Simulation summary

r²SCAN gives cubic AuReTa6 (Pm-3, No. 200) a calculated density of 17.52 g/cm³, an energy above the lowest-energy combination of other phases of 26 meV/atom, an E_coh of 7.53 eV per atom and a DOS at the Fermi level of 0.62 per eV per atom. r²SCAN gives Ti2InN (P63/mmc) an equilibrium crystal shape (ECS) elongation of 1.26, an equilibrium morphology flatness of 1, a dominant facet family's share of the equilibrium crystal shape (ECS) area of 43 %, a mean specific surface energy of the Wulff polyhedron of 1.64 J m-2, a 5 nm particle formation energy of -1.020 eV per atom and a Wulff shape sphericity Ψ of 0.92. r²SCAN predicts that orthorhombic Ca3Ge (Cmcm, No. 63) has an E_coh of 2.99 eV per atom and a calculated density of 2.43 g/cm³. r²SCAN+SOC gives monoclinic KPaRb2Se4 (P2/m, No. 10) a VB spin splitting of 0.00 meV, a linear spin-splitting coefficient for holes of 0.00 eV Å, a spin splitting of the conduction band of 0.00 meV and a spin-splitting strength α in the conduction band of 0.00 eV Å. r²SCAN gives rhombohedral F4H3Na (R-3c, No. 167) an average atomic basin volume of sodium from Bader analysis of 8.5 Å^3, an average atomic basin volume of hydrogen from Bader analysis of 0.9 Å^3 and an average atomic basin volume of fluorine from Bader analysis of 16.9 Å^3. r²SCAN predicts that cubic MnNi4Pd (F-43m, No. 216) (remark: doubtful) has a Poisson's ratio (Voigt–Reuss–Hill average) of 0.295, a polycrystalline longitudinal sound velocity of 5.703 km s⁻¹, an aggregate shear-wave velocity VS of 3.074 km s⁻¹ and a Debye temperature from elastic constants of 445.7 K. r²SCAN+rVV10 gives monoclinic I6LaNa3 (C2, No. 5) an average atomic basin volume of sodium from Bader analysis of 10.1 Å^3, an average atomic basin volume of lanthanum from Bader analysis of 22.9 Å^3 and an average atomic basin volume of iodine from Bader analysis of 55.2 Å^3. HSE predicts that Zr3Pd4P4 (I-42m) has a D(E) averaged from about 0.4 eV below to about 0.4 eV above EF of 0.161 states/eV per atom. r²SCAN predicts that monoclinic Ag2B2SSe3 (C2, No. 5) (at 300 K) has a κL along a of 0.78 W/mK, a LTC along the b-axis of 1.0 W/mK and a lattice thermal conductivity κl in the c direction of 0.96 W/mK. r²SCAN predicts that tetragonal Hf5Hg (P4/mmm, No. 123) has a cell volume per atom of 21.9 Å³ per atom. r²SCAN+rVV10 gives Cmcm Pd3S(001) on P-3m1 La2O2S(0001) (remark: this method failed a lab check: work of separation) a work per unit area to separate the interface into two free surfaces of 1.30 J m-2. r²SCAN predicts that tetragonal AlMgPd2Sr (I-4m2, No. 119) has a cell volume per atom of 21.0 Å³ per atom.